DFT results

| Crystal | Symmetry | Theory | Remark | Total magnetic moment per formula unit [μB] |
|---|---|---|---|---|
| CuHfO3 | R-3 | r²SCAN | another spin order may be lower | 1.0 |
| L12 MnPd3 | Pm-3m | PBE | other calculations of this phase find no net moment | 4.59 |
| RhCr | Pm-3m | r2SCAN+SOC | another spin order may be lower | 3.20 |
| SnInNi3S2 | R-3m | r²SCAN | - | 0.27 |
| TaBO6Te | P3 | PBE | - | 0.00 |
| La2SnSb3 | P-4m2 | r2SCAN+rVV10 | - | 0.00 |
| HgRbSb | P6_3/mmc | optB86b-vdW | - | 0.00 |
| ZnTi3C2 MAX phase | - | r²SCAN | - | 0.00 |
| RbSbF6 | R-3 | PBE0 | - | 0.00 |
| NiY3O6 | P-1 | r2SCAN+U | the magnetic order is undecided | 1.0 |
| ThBiTe | P4/nmm | optB86b-vdW | - | 0.00 |
| Sr2BaF8 | Immm | r²SCAN | - | 2.00 |
| indium antimonide | Pnnm | r2SCAN+rVV10 | - | 0.00 |
| HfZnF6 | R-3 | r²SCAN | - | 0.00 |
| CaBaO2 | P6_3/mmc | PBE | - | 0.00 |
| Ti12KSe16 | P-1 | r²SCAN | - | 0.00 |